First-principles data

At the DFT-r2SCAN level, SrSO4 in P6222 shows a cell volume of 302.2 Å³ and a number of atoms in the cell of 18.

At the DFT-PBE level, Cd4Mn2Se3Te3 in Pm, monoclinic shows a volume of the unit cell of 377.9 Å³ and a number of formula units Z of 1.

According to DFT-r2SCAN, AlB8Li4 in I4/mmm, tetragonal has a cell volume V (Z = 2) of 261.6 Å³.

According to DFT-PBEsol, CGeO4 in P2_1, monoclinic has a cell volume V (Z = 2) of 122.8 Å³ and a volume per atom of 10.24 Å³.

According to SevenNet-0 (machine-learned potential), Ba2LaO6Ta in R-3, rhombohedral has a unit cell volume (hexagonal axes) of 497.9 Å³ and a number of formula units Z of 3.

According to r²SCAN+rVV10, As2Ca4Te3Zn2 in P-3m1, trigonal has a unit cell volume of 291.3 Å³, a number of formula units Z of 1 and a volume per atom of 26.48 Å³.

At the OFR2 level, Ag2In2SbSn in P4mm, tetragonal shows a cell volume of 141.2 Å³ and a number of formula units Z of 1.

At the HISS level, Bi3MoPRe in Cm, monoclinic shows a unit cell volume of 248.3 Å³, a number of atoms in the cell of 12 and a volume per atom of 20.69 Å³.

According to vdW-DF3-opt2, Ca4SbScSe4 in I4/m, tetragonal has a unit-cell volume of 509.8 Å³ and a number of atoms in the cell of 20.

At the DFT-PBE level, zinc telluride (ZnTe) shows a unit cell volume of 236.0 Å³ and a number of atoms in the cell of 8.

At the DFT-PBE level, O6SnSr2Ti in P4/mmm, tetragonal shows a unit cell volume of 130.7 Å³ and a number of formula units Z of 1.

At the DFT-r2SCAN level, CaSnSSe in Pmm2 shows a unit cell volume (Z = 1) of 103.0 Å³ and a volume per atom of 25.76 Å³.

At the DFT-HSE06 level, AlO5Ti2 in Cmcm, orthorhombic shows a unit cell volume of 348.2 Å³ and a number of formula units Z of 4.

According to r²SCAN+rVV10, PtC2O4N3H8Cl2 in P-1 has a cell volume of 445.2 Å³ and a number of atoms in the cell of 40.

According to DFT-PBE, CoSn in P6/mmm has a unit cell volume of 102.8 Å³ and a number of formula units Z of 3.

At the WC level, Pb2SeTe in Pmm2, orthorhombic shows a unit-cell volume (4 atoms) of 125.8 Å³ and a volume per atom of 31.44 Å³.